With LDA, we obtain for InAl3P4 (Pmm2) a unit cell volume (8 atoms) of 168.8 Å³.
With r²SCAN, we obtain for Co1 Cr5 Ga2 (P4/mmm, no. 123) a unit cell volume (Z = 1) of 104.5 Å³.
Calculations on Ca1 Ga4 Mg2 (C2/c, no. 15) with r²SCAN yield a cell volume (28 atoms) of 581.6 Å³.
With r²SCAN, we obtain for Ca2NiOsO6 (P21/c) a unit cell volume of 225.0 Å³ and a number of atoms in the cell of 20.
With rev-vdW-DF2, we obtain for Br4 F3 Ga1 Ge2 (P-6m2, no. 187) a volume of the conventional unit cell of 244.1 Å³ and a number of formula units Z of 1.
Calculations on PdSbO4 (I41md) with r²SCAN yield a unit cell volume (Z = 4) of 277.4 Å³ and a volume per atom of 11.56 Å³.
With GGA-PBEsol, we obtain for Ge1 La2 Ru2 Si1 (P4mm, no. 99) a unit cell volume of 126.5 Å³, a number of atoms in the cell of 6 and a volume per atom of 21.08 Å³.
With r²SCAN, we obtain for ordered Sn0.5Ge0.5O2 (P21/c, no. 14) a unit cell volume (12 atoms) of 117.5 Å³.
With LDA, we obtain for Ag1 In2 Na1 Te4 (I-42m, no. 121) a cell volume (Z = 2) of 549.7 Å³.
With r²SCAN, we obtain for Cu4 Hf1 Mg1 (F-43m, no. 216) a cell volume (24 atoms) of 338.4 Å³.
Calculations on Cs2 F5 W1 (P4/mmm, no. 123) with r²SCAN yield a unit cell volume of 178.5 Å³, a number of formula units Z of 1 and a volume per atom of 22.31 Å³.
Calculations on PdAg (C2/m) with r²SCAN yield a volume of the conventional unit cell (8 atoms) of 128.0 Å³.
With r2SCAN+rVV10, we obtain for C18H26N4O10S2 (P-1) a volume of the conventional unit cell (60 atoms) of 527.4 Å³.
Calculations on Hg1 Mg1 Te4 Zn2 (P3m1, no. 156) with r²SCAN yield a unit-cell volume of 252.4 Å³ and a number of formula units Z of 1.
With MACE-MPA-0 (machine-learned potential), we obtain for Co1 Ta2 V1 (Immm, no. 71) a unit-cell volume of 119.5 Å³ and a number of formula units Z of 2.
With LDA, we obtain for Ga5 Sb3 Se3 (Pmm2, no. 25) a unit cell volume (11 atoms) of 295.3 Å³ and a volume per atom of 26.85 Å³.